Calculated properties

Q: What does r2SCAN meta-GGA give for monoclinic purple tungsten oxide?
A: The cohesive energy per atom is 6.52 eV per atom.

When WCl4 (C2/m) is measured, the cohesive energy is 3.76 eV per atom (heats of formation).
Task: estimate the r2SCAN meta-GGA result for monoclinic tungsten(IV) chloride in C2/m.
Answer: cohesive energy per atom 3.68 eV per atom